r2SCAN+rVV10 gives sulfur(VI) oxide (P2₁/c, No. 14) a volume of the conventional unit cell of 203.2 Å³, a number of formula units Z of 4 and a volume per atom of 12.70 Å³.